TiNbCN (space group P4/mmm), on the lattice of ZrNbCN by r²SCAN -> lowest zone-centre optic mode frequency (negative when imaginary) 160.2 cm⁻¹